Within HSE06, the (100) face of LaO2SbY (I4mm) (t_film = 9.8 Å) is found to have a calculated bandgap energy of 0.00 eV.
Within PET-OMat-S (machine-learned potential), AsB4P3 (P3m1) (shear strain of +2.4% between the [11-20] and [1-100] directions) is found to have a strain energy of 3.215 meV/atom and a stress in shear of 3.508 GPa.
Within r2SCAN, YPd9Au2 (P4/mmm) is found to have a mean Bader charge on yttrium atoms of 1.74 e, a mean Bader charge on palladium atoms of -0.16 e and a mean Bader charge on gold atoms of -0.16 e.
Within r2SCAN with HSE06's shift, amorphous Ge10As13Te77 (at.%) (remark: a learned potential made the glass) is found to have a n at 1550 nm of 4.579.
fluorite-type stannic oxide was studied in HSE06, where its calculated bandgap energy equals 1.82 eV. In the lab, SnO2 (P42/mnm) shows a band gap of 3.62 eV (300 K).
AlGe2P (Pmm2) was studied in r2SCAN, where its density equals 3.89 g/cc, its energy above the convex hull of competing phases equals 27 meV/atom and its atomisation energy per atom equals 4.03 eV atom⁻¹.
Pm-3m Ni3Si(110) on Pm-3n Mo3Ge(110), fit 2 was studied in r2SCAN+rVV10, where its shortest distance across the interface equals 2.50 Å.
Within r2SCAN, P3S4Sc8 (C2/m) is found to have a second-order elastic constant C11 of 224 GPa, a second-order elastic constant C12 of 34.7 GPa, a second-order elastic constant C13 of 35.0 GPa, a second-order elastic constant C22 of 220 GPa, a second-order elastic constant C23 of 35.2 GPa and a second-order elastic constant C33 of 219 GPa.
A Cu-for-Be substitution (CuBe) in BeCN2 (I-4m2) was studied in r2SCAN with HSE06 band edges, where its emission FWHM at room temperature for electron capture in charge state 0 equals 0.51 eV.
Mn2O5Sr2 (Pbam) was studied in r2SCAN+rVV10, where its elongation of the equilibrium morphology equals 1.01, its degree of flatness of the equilibrium particle shape equals 1.06, its percentage area of the main crystallographic form in the equilibrium habit equals 23 %, its Wulff-shape surface energy Σγ_hkl A_hkl/ΣA_hkl equals 1.447 J m⁻², its formation energy at a particle size of 5 nm equals -2.565 eV atom⁻¹ and its equilibrium morphology sphericity equals 0.96.
Conduction electrons in indium oxide chloride (InOCl) (Pmmn) was studied in HSE06 with spin–orbit coupling, where its thermoelectric power (TEP) at room temperature with doping of 1e+18 per cubic centimetre equals -357 μV K⁻¹, its thermoelectric power (TEP) at room temperature with doping of 1e+19 per cubic centimetre equals -172 μV K⁻¹ and its thermoelectric power (TEP) at room temperature with doping of 1e+20 per cubic centimetre equals -50 μV K⁻¹.
F on O's site in YMo2SbO9 (C2/c) (site 8f at 0.08 0.01 0.9, in the growth that favours it most) was studied in r2SCAN with HSE06 band edges, where its formation energy at the VBM for charge state +1 equals -1.49 eV, its formation energy at the VBM for charge state 0 equals 1.17 eV and its formation energy at the VBM for charge state -1 equals 4.90 eV.
F6PbTi (R-3m) was studied in HSE06, where its calculated min. direct gap equals 6.11 eV, its calculated band gap in the presence of spin-orbit coupling equals 5.87 eV and its calculated lowest direct bandgap including spin-orbit interaction equals 6.00 eV.
NiY2Zn (Amm2) was studied in r2SCAN+rVV10, where its calculated bandgap energy equals 0.00 eV.
GaIr2Nb2Sb (I-42d) was studied in r2SCAN, where its maximum longitudinal piezoelectric stress coefficient equals 0.61 C/m2, its maximum longitudinal piezoelectric strain coefficient equals 3.4 pC/N, its highest piezoelectric d constant for shear deformation equals 6.1 pC/N, its unsigned hydrostatic piezo coefficient dh equals 0.0 pC/N, its maximum longitudinal piezoelectric voltage coefficient equals 13.1 mV m/N and its maximum thickness-mode electromechanical coupling coefficient k_t² equals 0.5 %.
PbSn (P4/mmm) was studied in LAK, where its mean density of states in a window of roughly ±0.4 eV centred on EF equals 0.497 states/eV per atom, its G_VRH equals 8.33 GPa, its E_VRH equals 23.12 GPa, its νH equals 0.388, its polycrystalline longitudinal sound velocity equals 2.340 km/s and its polycrystalline shear wave velocity equals 1.001 km/s.
MoS6SnW (P3m1) was studied in rev-vdW-DF2, where its ΔHf equals -0.56 eV atom⁻¹.
GeLu2O5 (P21/c) was studied in r2SCAN, where its centre wavenumber of the strongest Raman band equals 846 cm^-1, its area percentage of the strongest Raman peak equals 23, its absolute Raman scattering efficiency of the strongest line equals 86 ×10⁻⁹ per cm per sr, its differential Raman cross section per unit volume summed over all lines equals 370 ×10⁻⁹ per cm per sr and its average electronic permittivity εel equals 3.68.
Within r2SCAN with HSE06 band edges, the Cu vacancy (VCu) in CuO6Y3 (P-1) is found to have a (-/3-) transition level above the valence band of 1.51 eV and a (-/3-) transition level below the conduction band of 0.75 eV.
Within r2SCAN+rVV10, the rock-salt PaAs(100)/tetragonal InGaP2(001) [zincblende (100)] interface is found to have a shortest distance across the interface of 2.81 Å and a potential step due to the interface dipole of -0.96 eV.
K2Na2O4Pb (C2/m) was studied in evGW0@r2SCAN, where its calculated min. direct gap equals 2.413 eV.
Within r2SCAN, the (100) face of AgO8V3 (P21/m) (O-terminated, with V beneath) is found to have a calculated energy gap at the surface of 0.94 eV.
Within r2SCAN, CCo2Ni14Si16 (P1) (nonmagnetic calculation) is found to have a density of 6.00 g/cc, an atomisation energy per atom of 5.12 eV atom⁻¹ and a total DOS at the Fermi energy of 0.269 per eV per atom.
amorphous Ta2O5–ZrO2–La2O3 (31.9 mol% Ta2O5, 51.9 mol% ZrO2, 16.3 mol% La2O3) was studied in r2SCAN+rVV10 (remark: a learned potential made the glass), where its density equals 6.94 g/cc.
Within r2SCAN, the (10-10) face of C2TiW (P63/mmc) is found to have a γ_surf of 2.98 J m⁻².
Ge2O7Sn2 (P-1) was studied in HSE06, where its calculated min. direct gap equals 3.10 eV, its calculated band gap in the presence of spin-orbit coupling equals 3.08 eV and its calculated lowest direct bandgap including spin-orbit interaction equals 3.10 eV.
ordered Hg0.5Zn0.5S (Cm) was studied in r2SCAN, where its electron effective mass along a direction 25° from [001] equals 0.12 m_e, its effective electron mass in the b direction equals 0.12 m_e and its effective electron mass at 25° to the a* axis equals 0.13 m_e.
Within r2SCAN, CsCl-type RuSi (Pm-3m) (+1.12% shear strain between [110] and [001]) is found to have a mean density of states in a window of roughly ±0.2 eV centred on EF of 0.099 states/eV per atom, a strain energy of 0.400 meV/atom and a stress in shear of 0.959 GPa.
the rhombohedral KNdTe2(10-14)/4H SiC(10-10) interface was studied in r2SCAN+rVV10, where its work per unit area to separate the interface into two free surfaces equals 1.17 J m⁻², its shortest distance across the interface equals 2.57 Å and its potential step due to the interface dipole equals -0.47 eV.
Within r2SCAN, LiPbBr3 (Pm-3m) (remark: doubtful) is found to have a CBM effective mass of 0.22 m_e.
Within r2SCAN, CrMnTa4 (P4/mmm) (remark: metallic, and in good metals electrons carry most of the heat) is found to have a B/G ratio of 2.69, a longitudinal wave speed cL of 4.75 km/s, a shear-wave speed cs of 2.37 km/s, a Debye sound velocity vD of 2.66 km/s, a TD of 317 K and a minimal lattice thermal conductivity (k_min) of 0.84 W/m-K.
Conduction electrons in cuprous phosphate (Cu3PO4) (I-42m) was studied in r2SCAN with spin–orbit coupling (remark: The undoped crystal's own electrons and holes change the coefficient by 10 μV/K or more up to 10²⁰ per cm³ at 300 K, up to 10²⁰ at 600 K and up to 10²⁰ at 900 K, and the second set's often at heavier doping and lower temperature too. Those values hang on the overlap, and on giving electrons and holes the same relaxation time. r2SCAN can close a real gap. HSE06 gives these bands a gap of 1.26 eV), where its thermoelectric power (TEP) at 900 K with doping of 1e+18 per cubic centimetre equals -49 μV K⁻¹, its thermoelectric power (TEP) at 900 K with doping of 1e+19 per cubic centimetre equals -49 μV K⁻¹, its thermoelectric power (TEP) at 900 K with doping of 1e+20 per cubic centimetre equals -51 μV K⁻¹ and its thermoelectric power (TEP) at 900 K with doping of 1e+21 per cubic centimetre equals -47 μV K⁻¹.